Simulation summary

According to r2SCAN, Ti3Zn2Ga (P4/mmm, tetragonal) ((001)-plane biaxial strain: -1.5%) has an ε_zz (z normal to the (001) plane) of 1.818 %.
According to r2SCANh, Sr16Ge15MoO48 (Fm-3m) has a density ρ of 6.33 g cm⁻³ and a ΔE vs. competing phases of 85 meV/atom.
According to RPBE, a U3TiGe5(10-10) slab (P63/mcm, hexagonal) has a DFT-RPBE adsorption energy E_ads of C of 2.05 eV.
According to PBEsol, SmCoSi (P4/nmm, tetragonal) (pressurized to 6 GPa) has an average volume per atom of 16 Å^3/atom.
At the r2SCAN+rVV10 level, calcite-type zinc(II) carbonate shows an E_form of -1.6 eV per atom. In experiments on ZnCO3 (R-3c), the formation enthalpy is -193.3 kcal/mol (298 K).
According to rMS-RPBEl, a slab cut parallel to the (11-20) plane of HfTe (≈7-Å-thick layer) has an electron affinity of 3.4 eV.
At the r2SCAN+U shifted to the HSE06 gap level, BaCo2(PO4)2 (P21/c) shows a refractive index at 589 nm in a direction 32° from the a axis of 1.65, a RI at 589 nm (29° from the c axis) of 1.67 and a real part of the refractive index for E ∥ b at 589 nm of 1.67.
At the r2SCAN level, schoenite (K2Mg(SO4)2·6H2O) shows an electric field gradient V_zz at K of -0.58 ×10²¹ V/m², a η_Q(K) of 0.85, a modulus of the potassium nuclear quadrupole coupling e²Qq/h of 0.846 MHz, a highest nuclear quadrupole resonance frequency of potassium of 0.472 MHz, an electric field gradient V_zz at Mg of -1.16 ×10²¹ V/m² and a η_Q(Mg) of 0.33.
At the r2SCAN level, Sr5CaMg6 (Immm) shows a B_0 of 21 GPa.
According to r2SCAN shifted to the HSE06 gap + spin-orbit coupling, LaBiOSe2 (P4/nmm, tetragonal) has a RI (long-wavelength limit) of 4.55, a high-frequency relative permittivity of 20.7, a n at 589 nm of 2.56, a birefringence Δn at long wavelengths of 2.101, a 589 nm birefringence of 0.738 and a direct absorption onset at α = 1 μm⁻¹ of 0.47 eV.
At the r2SCAN level, alarsite (aluminium arsenate) (remark: signs depend on the cell's orientation) shows a linear electrooptic coefficient r11 (ionic term) of -0.11 pm/V and a linear electrooptic coefficient r41 (ionic term) of -0.19 pm/V.
At the r2SCAN+rVV10 level, MoNi2ZnP3 (P21/m, monoclinic) shows a calculated bandgap of 0.0 eV.